Computed values

[r2SCAN+U] Co3Ti(PO4)4 (Pm): average net Bader charge per Co atom = 1.73 e, average net Bader charge per Ti atom = 2.45 e, average net Bader charge per P atom = 3.87 e, average net Bader charge per O atom = -1.45 e
[RPA@r2SCAN] Al2InSi3C3N3 (P31m): enthalpy of mixing ΔH_mix from the P3m1 end members AlSiCN and InSiCN = -12.26 meV per atom
[PET-MAD-S 1.6 (machine-learned potential)] K2SrZn2S4 (C2/m): wavenumber of the lowest-lying optical phonon at the Brillouin zone centre (negative if imaginary) = 56.21 cm-1
[HSEsol] calcium pyrovanadate (P-1): volume per atom = 13 Å³ per atom
[HSE06 + spin-orbit coupling] In0.125Al0.4375Ga0.4375P0.875Sb0.125/MgTe0.125S0.875 heterojunction (substrate: Ge(110)) (remark: this method failed a lab check: barrier for electrons): conduction-band offset (second layer minus the first layer) = 0.215 eV
[DFT (r2SCAN)] beta-gallium oxide, (Sn_Ga–S_O) defect complex: lowest obtained energy ΔE_min at 3.53 Å defect spacing and charge +1, measured from the closest-pair configuration = -0.28 eV, lowest obtained energy ΔE_min at 3.65 Å defect spacing and charge +1, measured from the closest-pair configuration = -0.28 eV, lowest obtained energy ΔE_min at 4.4 Å defect spacing and charge +1, measured from the closest-pair configuration = -0.08 eV
[r2SCAN+rVV10 shifted to the HSE06 gap] C24H28B2N4Ni (P-1): photon energy hν at the 1 per micron onset of direct absorption = 4.18 eV, theoretical absorption onset energy minus bandgap = 0.08 eV, photon energy hν at the 10 per micron onset of direct absorption = 4.89 eV, absorption coefficient at 589 nm from direct transitions = 0.00 per μm, ideal PCE at 0.5 μm absorber thickness (direct transitions only) = 0.0 %
[r2SCANh] Ba16HgMn7I48 (P-1): Eg (r2SCANh) = 2.61 eV
[r2SCAN+rVV10] Bi3Se4 (R-3m): percent a-axis strain at 1% volumetric strain = 0.08, Δc/c (%) per 1% ΔV/V = 0.83
[r2SCAN with hybrid band edges] amorphous Si0.9La0.1O1.19N0.51 on GaN (remark: a learned potential made the glass; this method failed a lab check: barrier for electrons): conduction band discontinuity (insulator relative to the semiconductor) = 3.348 eV
[hybrid DFT (HSE06)] Lu4Hf3O12 (P-1), Hf_Lu, 2i position, fractional coordinates 0.39, 0.7, 0.87: trap level Et − Ev (1+/1-) = 5.45 eV, trap depth Ec − Et (1+/1-) = 0.75 eV
[r2SCAN + spin-orbit coupling] BaNiC2 (Amm2), holes (remark: The undoped crystal's own electrons and holes change the coefficient by 10 μV/K or more up to 10¹⁸ per cm³ at 300 K, up to 10²⁰ at 600 K and up to 10²⁰ at 900 K, and the second set's often at heavier doping and lower temperature too. Those values, of which some even have their sign reversed, hang on the gap, and on giving electrons and holes the same relaxation time. r2SCAN usually makes a gap too narrow. HSE06 gives these bands a gap of 0.77 eV): Seebeck coefficient α for a doping density of 1e+18/cm³ at 300 K = 538 uV/K, Seebeck coefficient α for a doping density of 1e+19/cm³ at 300 K = 359 uV/K, Seebeck coefficient α for a doping density of 1e+20/cm³ at 300 K = 180 uV/K, Seebeck coefficient α for a doping density of 1e+21/cm³ at 300 K = 77 uV/K
[DFT (r2SCAN)] Au2SnSb (P4/mmm): CIELAB lightness L* = 92, a* value = -2, b* value = -2, chroma in the CIE L*a*b* colour space = 2
[DFT (r2SCAN)] LaNiRhGa2 (P4/nmm): real part of the relative permittivity at 633 nm = -4.6, imaginary dielectric function ε2(633 nm) = 19
[DFT (r2SCAN)] Nb2TiMo4 (R3m): volume per atom = 16 Å³ per atom
[isotropic Eliashberg theory in PBEsol] Ta3MoMn4 (Im-3m): superconducting Tc within the isotropic approximation to Eliashberg theory = 0.0 K
[r2SCAN+rVV10] Pd2SeBr2 (I41/amd): distance to the convex hull = 108 meV per atom, E_coh per atom = 3.19 eV/atom, crystallographic density Dx = 4.55 g/cm3
[GW (G₀W₀@PBE)] CsBeAs (P4/nmm): theoretical energy band gap = 1.3 eV
[r2SCAN + spin-orbit coupling] Li2AuIn (F-43m) (remark: The undoped crystal's own electrons and holes change the coefficient by 10 μV/K or more up to 10²⁰ per cm³ at 300 K, up to 10²¹ at 600 K and up to 10²¹ at 900 K, and the second set's often at heavier doping and lower temperature too. Those values, of which some even have their sign reversed, hang on the overlap, and on giving electrons and holes the same relaxation time. r2SCAN can close a real gap. HSE06 gives these bands no gap): intrinsic σ/τ at 300 K = 1100 ×10¹⁸ per Ω m s, intrinsic σ/τ at 600 K = 1100 ×10¹⁸ per Ω m s, intrinsic σ/τ at 900 K = 1100 ×10¹⁸ per Ω m s
[DFT (r2SCAN)] Fe3Ir4Cu (P4/mmm) (remark: not the ground state): magnetization M = 1.2 μB per atom
[r2SCAN+rVV10] Bi3CmS6 (P2_1/m): largest local spin moment inside an integration sphere = 6.74 μB
[DFT (r2SCAN)] FeIrCuGa (F-43m): interband ε2 at 0.5 eV = 28, interband ε2 at 0.75 eV = 22, interband ε2 at 1 eV = 19, interband ε2 at 1.25 eV = 30, interband ε2 at 1.5 eV = 20, interband ε2 at 2 eV = 17
[r2SCAN + spin-orbit coupling] Cs2RbAlH6 (Fm-3m): r²SCAN bandgap including SOC = 3.43 eV
[DFT (r2SCAN)] HfSe (P-6m2), (11-22)-oriented surface: specific surface energy = 1.6 J/m2